orthorhombic cordierite Mg2Al4Si5O18 | r2SCAN | heat capacity at 50 K and constant volume: 44 J/(mol K) | heat capacity at 100 K and constant volume: 154 J/(mol K) | heat capacity at 200 K and constant volume: 334 J/(mol K) | heat capacity at 298 K and constant volume: 452 J/(mol K) | heat capacity at 600 K and constant volume: 618 J/(mol K) | heat capacity at 1000 K and constant volume: 682 J/(mol K) [expt.: heat capacity = 452.31 J/(mol K) (cordierite, 298 K)]